Calculated properties

Crystal & Symmetry & Case & Functional & Remark & Result \\
\hline
MnNi2AgN & P4/mmm & - & r²SCAN & - & E$_{hull}$ 74 meV per atom; cohesive energy 4.20 eV per atom; density of states at the Fermi level 0.33 per eV per atom; Sommerfeld constant without mass enhancement 3.90 mJ/(mol K²); calculated density 8.47 g/cm^3 \\
tetragonal AuNb$_{3}$ & No. 123 & - & PET-OMAD-S (machine-learned potential) & - & lowest ω$_{opt}$(Γ) (< 0 if imaginary) 111.9 1/cm; average linear thermal expansion coefficient at 300 K 10.07 ppm/K; Grüneisen γ(300 K) 2.238; molar heat capacity at constant pressure and 300 K 97.44 J/(mol K); entropy S at T = 298.15 K 148.76 J/(mol K) \\
hexagonal In$_{5}$RhY$_{3}$ & No. 189 & - & r²SCAN & - & E$_{hull}$ 0.0 meV per atom; cohesive energy 4.03 eV per atom; density of states at the Fermi level 0.32 per eV per atom; Sommerfeld constant without mass enhancement 6.75 mJ/(mol K²); calculated density 7.27 g/cm^3 \\
monoclinic AlCoFe$_{2}$Sc$_{2}$ & No. 12 & +2% biaxial (100) strain at constant perpendicular cell length & PBEsol+DMFT & - & Sommerfeld constant 88.32 mJ/(mol K²) \\
orthorhombic Ni$_{2}$Te & No. 63 & - & PBEsol+DMFT & - & Sommerfeld constant 10.422 mJ/(mol K²) \\
amorphous Ga38Sn33In29 oxide & - & - & r²SCAN+rVV10 & a learned potential made the glass & lattice vibrational entropy at 300 K 2.43 k_B per atom; vibrational zero-point energy 67.4 meV per atom \\
monoclinic AuSb$_{3}$Se$_{3}$ & No. 11 & - & r²SCAN+rVV10 & - & E$_{hull}$ 62 meV per atom; cohesive energy 3.06 eV per atom; density of states at the Fermi level 0.31 per eV per atom; Sommerfeld constant without mass enhancement 5.18 mJ/(mol K²); calculated density 7.27 g/cm^3; formation energy with SOC -0.155 eV per atom \\
cubic La$_{4}$SeO$_{3}$ & No. 221 & - & GGA-PBEsol & - & average linear thermal expansion coefficient at 300 K 22.03 ppm/K; Grüneisen γ(300 K) 3.598; molar heat capacity at constant pressure and 300 K 205.52 J/(mol K); entropy S at T = 298.15 K 302.72 J/(mol K) \\